DFT results

[r²SCAN+rVV10] ZnSc₂Te₄ spinel: volume of the unit cell = 1656 Å³, number of atoms in the cell = 56, volume per atom = 29.57 Å³
[r²SCAN] monoclinic Sc₂InAlN₄ in C2/m: volume of the unit cell = 175.9 Å³, number of atoms in the cell = 16, volume per atom = 11.00 Å³